DFT results

We ran r²SCAN0 on SrV2O6 (C2/m) and found that its calculated band gap is 4.99 eV.
When Pr10Sb3Te3 (P-62m) is calculated with r²SCAN+rVV10 (remark: 4f levels left out), the calculated band gap is 0.00 eV.
We ran HSE06 on B-type Dy$_{2}$O$_{3}$ (remark: 4f levels left out) and found that its calculated band gap is 5.56 eV. Experimentally, Dy2O3 (Ia-3) has a band gap of 5.0 eV.
We ran HSE06 on BaSnSb2 (I4/mcm) and found that its calculated band gap is 0.00 eV.
We ran HSE06 on monoclinic CaO$_{5}$Te$_{2}$ (P2$_{1}$/c) and found that its calculated band gap is 4.72 eV.
When triclinic C$_{7}$H$_{6}$N$_{4}$Te (P-1) is calculated with DD-RSH-CAM, the calculated band gap is 3.78 eV.
We ran HSE06 on triclinic AlAuTe$_{2}$ (P-1) and found that its calculated band gap is 1.72 eV.
We ran HSE06 on cubic Gd$_{3}$O$_{6}$Y (Ia-3) and found that its calculated band gap is 5.28 eV.
We ran r2SCAN on CsRuH2F8 (C2/m) and found that its calculated band gap is 2.13 eV.
When tetragonal AlGaN$_{2}$ (P4/mmm) is calculated with HSE06, the calculated band gap is 2.58 eV.
We ran HSE06 on Cs2Li2B2P4O15 (P-1) and found that its calculated band gap is 7.35 eV.
When CuPt-ordered AlAs$_{2}$Ga is calculated with HSE06, the calculated band gap is 1.78 eV.
When triclinic C$_{7}$H$_{9}$NO$_{2}$S (P1) is calculated with HSE06, the calculated band gap is 5.10 eV.
We ran DD-RSH-CAM on rhombohedral Ag$_{3}$Cs$_{3}$P$_{2}$ (R-3m) and found that its calculated band gap is 2.46 eV.
When trigonal CCrTa (P3m1) ((11-20) plane strained biaxially by -0.75%) is calculated with OFR2, the calculated band gap is 0.00 eV.
When orthorhombic Ge$_{4}$La$_{2}$Mn$_{2}$NiPd (C222) is calculated with HISS, the calculated band gap is 0.00 eV.
When monoclinic CdNpO$_{6}$Pb$_{2}$ (P2$_{1}$/c) is calculated with HSE06, the calculated band gap is 3.31 eV.
When Sn2SeS (Pmc21) is calculated with HSE06, the calculated band gap is 0.89 eV.
We ran GW (G0W0 from r²SCAN) on orthorhombic CoO$_{8}$Sr$_{4}$Ta (Cmmm) and found that its calculated band gap is 3.05 eV.
When hexagonal Au$_{6}$Si$_{3}$Y$_{2}$ (P-62m) is calculated with HSE06, the calculated band gap is 0.00 eV.
We ran HSE06 on hexagonal H$_{7}$Mg$_{2}$NaRu (P6$_{3}$/mmc) and found that its calculated band gap is 4.53 eV.
We ran HSE06 on monoclinic BiInS$_{2}$ (C2/m) and found that its calculated band gap is 0.00 eV.
We ran HSE06 on the (0001) surface of Pd2CuSn4 (R-3m) (9.0 Å film) and found that its calculated band gap is 0.00 eV.
We ran PBEsol on monoclinic Cu$_{2}$GeHgS$_{3}$Se (Cm) (remark: doubtful: the gap is so narrow that the bands may be crossed or inverted) and found that its calculated band gap is 0.05 eV.